DFT results

formula & symmetry & functional & result \\
\hline
Rh2PtZn & Cm & r2SCAN & cell volume V (Z = 2) 112.2 Å³ \\
Mn2Ge3O8 & C2/m & r²SCAN+U & cell volume V 279.0 Å³; number of atoms in the cell 26 \\
W2Ag2CuAl3 intermetallic & P4mm & PBEsol & cell volume V (Z = 1) 119.8 Å³ \\
sodium tantalum nitride NaTaN2 & R-3m & r2SCAN & cell volume V (hexagonal axes, Z = 3) 142.7 Å³ \\
copper nickel selenide Cu3NiSe4 & P-43m & TM & cell volume V (Z = 1) 151.1 Å³ \\
hafnium niobium germanide HfNbGe & I4/mmm & r2SCAN & cell volume V 218.8 Å³; number of atoms in the cell 12 \\
Sr3Ir8Ge7Si & Amm2 & r2SCAN & cell volume V 705.3 Å³; number of formula units Z 2; volume per atom 18.56 Å³ \\
Ti2CuAl intermetallic & Pmmm & PBEsol & cell volume V (4 atoms) 58.79 Å³; volume per atom 14.70 Å³ \\
NiTe2 & Pa-3 & r²SCAN+rVV10 & cell volume V (Z = 4) 257.0 Å³ \\
copper germanide Cu7Ge & Immm & r²SCAN+rVV10 & cell volume V 187.5 Å³; number of formula units Z 2 \\
BaZnIn6 intermetallic & P4/mmm & PET-MAD-S 1.6 (machine-learned potential) & cell volume V 220.1 Å³; number of atoms in the cell 8 \\
β-PtAl & - & PET-MAD-S 1.6 (machine-learned potential) & cell volume V (Z = 1) 29.04 Å³; volume per atom 14.52 Å³ \\
Mg3SSe2 & P3m1 & r²SCAN-L & cell volume V (Z = 2) 295.8 Å³; volume per atom 24.65 Å³ \\
BeSiP2 & Pmn2_1 & SevenNet-0 (machine-learned potential) & cell volume V 133.6 Å³; number of formula units Z 2 \\
AuSb2F12 & P-1 & r²SCAN+rVV10 & cell volume V (15 atoms) 208.7 Å³ \\
LaTi2Ni intermetallic & P4/mmm & r2SCAN & cell volume V (4 atoms) 75.26 Å³ \\